Calculated properties

| compound | symmetry | method | remark | result | measured |
|---|---|---|---|---|---|
| cubic intermetallic MgPdBe<sub>4</sub> | F-43m | r²SCAN | - | density 4.48 g cm⁻³; formation energy with respect to competing phases -17 meV per atom; cohesive energy E<sub>c</sub> 3.83 eV/atom; DOS at the Fermi level 0.11 per eV per atom | - |
| amorphous Sn<sub>0.75</sub>Zn<sub>0.25</sub>O<sub>1.75</sub> | - | r2SCAN+rVV10 | a learned potential made the glass | density 6.434 g cm⁻³; Young's modulus of elasticity 126.969 GPa; average cation coordination number 5.523; avg. bond length 2.054 Å; ΔE<sub>f</sub> -1.716 eV/atom | - |
| rhombohedral lutetium zirconium nitride Lu<sub>6</sub>Zr<sub>13</sub>N<sub>20</sub> | R-3m | r²SCAN | - | density 8.61 g cm⁻³; formation energy with respect to competing phases 33 meV per atom; cohesive energy E<sub>c</sub> 6.96 eV/atom; DOS at the Fermi level 0.23 per eV per atom | - |
| trigonal Sn<sub>7</sub>Si<sub>2</sub>C<sub>3</sub> | P3m1 | r²SCAN | - | density 5.891 g cm⁻³; mean nearest-neighbor separation 2.352 Å; a-axis lattice constant 3.311 Å; c-axis length 27.41 Å; average Sn-site bond length (first coordination sphere) 2.856 Å | - |
| tetragonal intermetallic TaMn | P4/nmm | r²SCAN | - | density 12.36 g cm⁻³; formation energy with respect to competing phases 163 meV per atom; cohesive energy E<sub>c</sub> 5.56 eV/atom; DOS at the Fermi level 0.61 per eV per atom | - |
| monoclinic GaHgS<sub>2</sub>Cl | P2<sub>1</sub> | r2SCAN+rVV10 | - | density 5.17 g cm⁻³; cohesive energy E<sub>c</sub> 2.97 eV/atom | - |
| trigonal magnesium mercury telluride MgHg<sub>4</sub>Te<sub>5</sub> | P3m1 | r2SCAN+rVV10 | - | density 7.05 g cm⁻³; formation energy with respect to competing phases 11 meV per atom; cohesive energy E<sub>c</sub> 2.05 eV/atom | - |
| amorphous Zn78Ga12Al10 oxide | - | r2SCAN+rVV10 | a learned potential made the glass | density 5.19 g cm⁻³ | - |
| Hf2NiGe2PS | P4/nmm | r²SCAN | - | density 9.27 g cm⁻³; formation energy with respect to competing phases 96 meV per atom; cohesive energy E<sub>c</sub> 5.42 eV/atom; DOS at the Fermi level 0.35 per eV per atom | - |
| monoclinic titanium indium carbide TiInC | C2/m | r²SCAN | - | density 5.91 g cm⁻³; formation energy with respect to competing phases 361 meV per atom; cohesive energy E<sub>c</sub> 5.19 eV/atom; DOS at the Fermi level 0.34 per eV per atom | - |
| RbZn4P3 | R-3m | r²SCAN | - | density 4.43 g cm⁻³; formation energy with respect to competing phases 11 meV per atom; cohesive energy E<sub>c</sub> 2.50 eV/atom | - |
| orthorhombic yttrium zinc sulfide Y<sub>4</sub>ZnS<sub>2</sub> | Cmcm | r²SCAN | - | density 4.76 g cm⁻³ | - |
| PdNbO4 | Imm2 | r²SCAN | - | density 4.97 g cm⁻³; formation energy with respect to competing phases 179 meV per atom; cohesive energy E<sub>c</sub> 5.37 eV/atom; DOS at the Fermi level 0.14 per eV per atom | - |
| monoclinic copper tantalum tungsten oxide CuTaWO<sub>7</sub> | P2<sub>1</sub> | r2SCAN+rVV10 | - | density 7.63 g cm⁻³; formation energy with respect to competing phases 35 meV per atom; cohesive energy E<sub>c</sub> 6.24 eV/atom | - |
| amorphous Al<sub>2</sub>O<sub>3</sub>-HfO<sub>2</sub> (38.7 mol% HfO<sub>2</sub>, balance Al<sub>2</sub>O<sub>3</sub>) | - | r2SCAN+rVV10 | a learned potential made the glass | density 5.03 g cm⁻³ | - |
| amorphous Ni<sub>50</sub>B<sub>33</sub>W<sub>17</sub> | - | r²SCAN | a learned potential made the glass | density 10.8 g cm⁻³ | - |
| cubic magnesium iridium silicide MgIr<sub>2</sub>Si | Fm-3m | r²SCAN | - | density 13.58 g cm⁻³; formation energy with respect to competing phases 69 meV per atom; cohesive energy E<sub>c</sub> 5.75 eV/atom; DOS at the Fermi level 0.20 per eV per atom | - |
| monoclinic NaTiTaSi<sub>2</sub>O<sub>12</sub>S | Cc | r²SCAN | - | density 3.63 g cm⁻³; formation energy with respect to competing phases 45 meV per atom; cohesive energy E<sub>c</sub> 6.00 eV/atom | - |
| amorphous Si15Ge6Se54Te25 | - | r2SCAN+rVV10 | a learned potential made the glass | density 4.247 g cm⁻³; Young's modulus of elasticity 13.720 GPa; mean coordination number ⟨r⟩ 2.447; avg. bond length 2.425 Å; ΔE<sub>f</sub> -0.179 eV/atom | - |
| cubic technetium silicide TcSi | P2<sub>1</sub>3 | r²SCAN | - | density 7.83 g cm⁻³; formation energy with respect to competing phases -18 meV per atom; cohesive energy E<sub>c</sub> 5.98 eV/atom; DOS at the Fermi level 0.68 per eV per atom | density = 7.848 g/cm³ (X-ray) |
| orthorhombic intermetallic Mg<sub>8</sub>Ir<sub>2</sub>Sn | Immm | r²SCAN | - | density 5.53 g cm⁻³ | - |
| ReRuOsB6 | P-3m1 | r²SCAN | - | density 11.15 g cm⁻³; formation energy with respect to competing phases 6 meV per atom; cohesive energy E<sub>c</sub> 6.92 eV/atom; DOS at the Fermi level 0.21 per eV per atom | - |
| trigonal Sc<sub>2</sub>CoSbI<sub>2</sub> | P3m1 | r2SCAN+rVV10 | - | density 5.36 g cm⁻³; formation energy with respect to competing phases 32 meV per atom; cohesive energy E<sub>c</sub> 4.20 eV/atom | - |
| LaYGa2O6 | Pmn21 | r²SCAN | - | density 6.72 g cm⁻³; cohesive energy E<sub>c</sub> 6.04 eV/atom | - |